{"formula": "monoclinic Cu1 Te1 Tl1", "sg": "P2_1/m", "xc": "r²SCAN+rVV10", "shear modulus G [GPa]": 13, "Young's modulus [GPa]": 34}
{"formula": "monoclinic O4 S1 Te1", "sg": "Cc", "xc": "r²SCAN+rVV10", "shear modulus G [GPa]": 22, "Young's modulus [GPa]": 54}
{"formula": "LaScN2", "sg": "R-3m", "xc": "DFT (r2SCAN)", "shear modulus G [GPa]": 90, "Young's modulus [GPa]": 227}
{"formula": "trigonal Sb2 Se6 Sn3", "sg": "P-3", "xc": "r²SCAN+rVV10", "shear modulus G [GPa]": 12.1, "Young's modulus [GPa]": 32.3, "Poisson's ratio σ": 0.34, "mass density [g/cm3]": 5.56, "bulk modulus [GPa]": 33.4, "Ranganathan–Ostoja-Starzewski anisotropy index": 1.9}
{"formula": "orthorhombic Ge3 Ru2", "sg": "Pbcn", "xc": "DFT (r2SCAN)", "shear modulus G [GPa]": 105, "Young's modulus [GPa]": 264}
{"formula": "rhombohedral ordered GaGe0.5Si2.5As", "sg": "R-3m", "xc": "DFT (PBEsol)", "shear modulus G [GPa]": 51, "Young's modulus [GPa]": 126}
{"formula": "tetragonal La3 Mg1 Ni2", "sg": "P4/mmm", "xc": "DFT (r2SCAN)", "shear modulus G [GPa]": 13.7, "Young's modulus [GPa]": 37.5, "Poisson's ratio σ": 0.37, "mass density [g/cm3]": 6.11, "bulk modulus [GPa]": 47.9, "Ranganathan–Ostoja-Starzewski anisotropy index": 0.49}
{"formula": "orthorhombic Al2 C1 O1", "sg": "Pmc2_1", "xc": "DFT (r2SCAN)", "shear modulus G [GPa]": 96, "Young's modulus [GPa]": 242}